First-principles data

| formula | symmetry | functional | remark | result |
|---|---|---|---|---|
| TiHf3O8 | C222 | MACE-MPA-0+D3(BJ) (machine-learned potential) | - | volume of the unit cell 322.2 Å³; number of formula units Z 2 |
| AlNb4C3 | P63/mmc | PET-OMat-S (machine-learned potential) | - | conventional cell volume 210.5 Å³; number of atoms in the cell 16; volume per atom 13.15 Å³ |
| MnAgKCl6 | P312 | HISS | - | unit cell volume 258.8 Å³; number of formula units Z 1; volume per atom 28.75 Å³ |
| SiC | Imm2 | MACE-MPA-0 (machine-learned potential) | doubtful: it relaxed to a cell whose proportions differ from the given one's by over 8% | unit cell volume 220.9 Å³; number of formula units Z 10 |
| Bi2AlBaLi | I-4m2 | r2SCAN+rVV10 | - | cell volume V 294.3 Å³; number of formula units Z 2 |
| AlZnMg2 | P63/mmc | LDA | - | conventional cell volume (8 atoms) 144.7 Å³ |
| B2 RbBr | - | r2SCAN0 | - | volume of the unit cell 69.70 Å³; number of formula units Z 1; volume per atom 34.85 Å³ |
| CuRbTe | P63/mmc | PBEsol | - | unit cell volume (6 atoms) 180.0 Å³; volume per atom 30.00 Å³ |
| HgAg2SeCl2 | Cmc21 | r2SCAN+rVV10 | - | volume of the unit cell (Z = 4) 573.1 Å³; volume per atom 23.88 Å³ |
| CuBC4N4 | P-43m | BLYP | - | unit-cell volume (10 atoms) 164.6 Å³ |
| SnSe2 | I-42d | PET-MAD-S 1.6+D3(BJ) (machine-learned potential) | doubtful: it relaxed to a cell whose proportions differ from the given one's by over 8% | unit cell volume 360.1 Å³; number of formula units Z 4 |
| Mn2Co2NiRhAl2 | P-4m2 | r2SCAN | - | cell volume V (8 atoms) 97.44 Å³ |
| W3Mo6MnCr2 | Imm2 | r2SCAN | - | volume of the unit cell 350.7 Å³; number of formula units Z 2 |
| ZnO | Pm-3m | r2SCAN | - | unit cell volume (Z = 1) 18.65 Å³ |
| IrScTe | F-43m | r2SCAN+rVV10 | - | volume of the unit cell 247.8 Å³; number of formula units Z 4; volume per atom 20.65 Å³ |
| GaY2Al3N6 | P-6m2 | r2SCAN | - | volume of the unit cell (12 atoms) 154.1 Å³ |
| TlCoCl3 | P63/mmc | r2SCAN | - | cell volume 245.3 Å³; number of atoms in the cell 10 |
| Ge3As2P | C2/m | rev-vdW-DF2 | - | unit cell volume (Z = 4) 541.9 Å³ |
| ZnHg3Te4 | P-43m | LDA | - | volume of the unit cell 254.8 Å³; number of formula units Z 1; volume per atom 31.85 Å³ |
| Ga4SrBa3Si4 | P-6m2 | HSE06 | - | cell volume V 313.3 Å³; number of atoms in the cell 12 |
| Al3InZn4Ba2 | P-4m2 | r2SCAN | - | unit cell volume (10 atoms) 232.2 Å³; volume per atom 23.22 Å³ |
| CdMgSe2 | P-4m2 | PET-MAD-S 1.6 (machine-learned potential) | - | volume of the unit cell (4 atoms) 110.0 Å³ |
| Rh6Hf2C | Fm-3m | MACE-MPA-0 (machine-learned potential) | - | unit cell volume 518.5 Å³; number of formula units Z 4 |
| RhCaP | P-6m2 | PET-OMat-S (machine-learned potential) | - | unit-cell volume 59.28 Å³; number of atoms in the cell 3 |
| GaFe5V4 | P4/mmm | OFR2 | - | volume of the conventional unit cell (10 atoms) 115.2 Å³ |
| Pb2Ca | R-3m | LDA | - | unit-cell volume (hexagonal axes, Z = 3) 286.7 Å³ |
| TaLuS2 | P-6m2 | PBE | - | conventional cell volume (4 atoms) 84.43 Å³ |
| ZnTe | F-43m | SCAN | - | unit cell volume (Z = 4) 223.4 Å³ |
| Co2Rh | P-3m1 | PBE | - | volume of the unit cell (Z = 1) 36.91 Å³ |
| Na3AsSe4 | I-43m | PBEsol | - | cell volume V 386.4 Å³; number of atoms in the cell 16 |
| CuK4Br5 | R3m | HSE06 | - | unit cell volume (hexagonal axes) 1312 Å³; number of formula units Z 3; volume per atom 43.74 Å³ |
| CdPb4S3Se2 | I4mm | PET-OMat-S (machine-learned potential) | - | unit cell volume 542.2 Å³; number of atoms in the cell 20 |